First-principles data

Formula & Space group & Case & Functional & Result \\
\hline
lautite (CuAsS) & Pnma & at 600 K & r²SCAN & lattice thermal conductivity κ$_{L}$ 3.8 W/m-K; k$_{L}$ (no isotope scattering) 3.8 W/m-K; lattice thermal conductivity including grain-boundary scattering (100 nm grains) 2.3 W/m-K; phononic thermal diffusivity 1.8 mm²/s; volumetric heat capacity at constant volume 2.10 MJ/(m³ K); heat-capacity-weighted anharmonic linewidth-to-frequency ratio in percent 5.2 \\
Ca$_{3}$Si$_{2}$O$_{7}$ (tricalcium disilicate) & P2$_{1}$/c & at a temperature of 600 K & r²SCAN & κ$_{L}$ along a 1.4 W/m-K; κ$_{L}$ along b 1.2 W/m-K; phonon thermal conductivity parallel to c 1.2 W/m-K \\
PdPtS$_{2}$ & Pmna & at a temperature of 600 K & r²SCAN & lattice thermal conductivity κ$_{L}$ 17 W/m-K; k$_{L}$ (no isotope scattering) 18 W/m-K; lattice thermal conductivity including grain-boundary scattering (100 nm grains) 9.9 W/m-K; phononic thermal diffusivity 8.2 mm²/s; volumetric heat capacity at constant volume 2.13 MJ/(m³ K); heat-capacity-weighted anharmonic linewidth-to-frequency ratio in percent 0.74 \\
CdSnSbP & Cc & at 300 K & r2SCAN+rVV10 & lattice thermal conductivity κ$_{L}$ 6.2 W/m-K; k$_{L}$ (no isotope scattering) 6.3 W/m-K; lattice thermal conductivity including grain-boundary scattering (100 nm grains) 2.6 W/m-K; phononic thermal diffusivity 4.7 mm²/s; volumetric heat capacity at constant volume 1.32 MJ/(m³ K); heat-capacity-weighted anharmonic linewidth-to-frequency ratio in percent 1.1 \\
2H-silver aluminium oxide & - & at a temperature of 600 K & r²SCAN & lattice thermal conductivity κ$_{L}$ 18 W/m-K; k$_{L}$ (no isotope scattering) 18 W/m-K; lattice thermal conductivity including grain-boundary scattering (100 nm grains) 14 W/m-K; phononic thermal diffusivity 5.3 mm²/s; volumetric heat capacity at constant volume 3.45 MJ/(m³ K); heat-capacity-weighted anharmonic linewidth-to-frequency ratio in percent 2.1 \\
SrYAgSe$_{2}$S & Cmcm & at a temperature of 300 K & r²SCAN & κ$_{L}$ along a 2.2 W/m-K; κ$_{L}$ along b 1.1 W/m-K; phonon thermal conductivity parallel to c 1.4 W/m-K \\
Pr3WO6(BO3) & P63 & at 600 K & r²SCAN & κ$_{L}$ along a 1.5 W/m-K; κ$_{L}$ along b 1.5 W/m-K; phonon thermal conductivity parallel to c 1.5 W/m-K \\
Mg$_{3}$Ni$_{3}$MnO$_{8}$ & R$\bar{3}$m & at a temperature of 600 K & r2SCAN+U & lattice thermal conductivity κ$_{L}$ 6.2 W/m-K; k$_{L}$ (no isotope scattering) 6.3 W/m-K; lattice thermal conductivity including grain-boundary scattering (100 nm grains) 4.8 W/m-K; phononic thermal diffusivity 1.6 mm²/s; volumetric heat capacity at constant volume 3.95 MJ/(m³ K); heat-capacity-weighted anharmonic linewidth-to-frequency ratio in percent 3.0 \\